Crystal & Space group & Functional & Average nearest-neighbor distance for sulfur atoms [Å] \\
\hline
PbSeS & Ima2 & r2SCAN & 2.234 \\